Calculated properties

At the r2SCAN meta-GGA level, the (021) facet of copper nickel oxide (Cu3NiO6) (space group Cmmm) shows a work function of 6.4 eV.
According to r2SCAN meta-GGA, lithium vanadium sulfide (LiV4S8) (space group C2/m) has a magnetic moment of 0.4 μB/atom.
According to r²SCAN+rVV10, W2SeS3 (space group P-6m2) has a highest mode slope of 3.5 cm-1/GPa, a highest mode Gruneisen parameter of 0.33, a least Gruneisen parameter of modes from 50 cm-1 of 0.15 and a bulk modulus of 41 GPa.
According to r²SCAN with HSE06 band edges, V on Hf's site in HfV2O7 (space group Pa-3) has a zero phonon line (hole capture at charge 0) of 2.42 eV, a relaxation energy (hole capture at charge 0) of 0.56 eV, a mean phonon energy (hole capture at charge 0) of 116 meV, a lower bound on the Huang Rhys factor (hole capture at charge 0) of 4.8 and an emission peak if radiative (hole capture at charge 0) of 1.85 eV.
According to HSE06 hybrid DFT, nitrogen replacing silicon at the interface between TiSi(001) and Si(111) (at a coverage of 1.95 × 10¹⁴ atoms cm⁻²) (remark: another sort of site lies lower; a lone dopant may differ; an idealized interface; the same calculation in r2SCAN failed its lab check) has an electron barrier of 0.20 eV and a hole barrier of 0.95 eV.
At the r²SCAN + spin-orbit coupling level, MnRhIr6 (space group P4/mmm) shows an orbital moments (spins along c, Mn) of 0.080 μB and an orbital moments (spins along a, Mn) of 0.099 μB.
At the r2SCAN meta-GGA level, the (20-21) surface of Ir2B (space group P63/mmc) shows a work function of 5.3 eV.
According to r2SCAN meta-GGA, intermetallic YAg6Sn6 (space group Immm) has a field gradient Vzz (Y) of 3.18 ×10²¹ V/m² and a field gradient's asymmetry (Y) of 0.05.
According to r2SCAN meta-GGA, Sc2SbS (space group R3m) has a resistivity at 300 K of 91 μΩ cm.
According to DFT (PBEsol), Na3KS4O10 (space group Pm) has a volume of 16 Å³/atom.
At the r2SCAN meta-GGA level, the (001) facet of zirconium boride (ZrB12) (space group Fm-3m) (thickness t = 11.0 Å) shows a surface energy of 4.0 J/m2.
According to PET-OMATPES (a learned potential that was trained on r²SCAN), at its own relaxed structure and not DFT's, SeO2 (space group P42/mbc) has a formation energy of -0.7 eV/atom. Measurements on it find a formation enthalpy of -225 kJ/mol (298 K).
According to r2SCAN meta-GGA, strontium aluminum silicide (Sr3AlSi3) (space group C2/m) has a states at the Fermi level per eV per atom of its element (Sr 4d) of 0.31, a states at the Fermi level per eV per atom of its element (Al 3p) of 0.14 and a states at the Fermi level per eV per atom of its element (Si 3p) of 0.12.
At the HSE06 hybrid DFT level, TlPrIn2I6 (space group R3) (remark: 4f levels left out) shows a calculated least direct gap of 3.04 eV, a calculated band gap with spin-orbit coupling of 2.77 eV and a calculated least direct gap with spin-orbit coupling of 2.94 eV.
At the r2SCAN meta-GGA level, Al2PdIrFe2Ti2 (space group P-4m2) shows a states at Fermi level with spin-orbit coupling of 0.34 per eV per atom.
At the r2SCAN meta-GGA level, lanthanum technetium oxide (LaTc3O12) (space group R3c) shows a nearest neighbours (Tc–O) of 1.68 Å and a nearest neighbours (La–O) of 2.44 Å.